Calculated properties

Within HSE06 hybrid DFT, tetragonal Hf3TiC2N2 (space group P4/mmm) is found to have a unit-cell volume of 91.82 Å³, a number of atoms in the cell of 8 and a volume per atom of 11.48 Å³.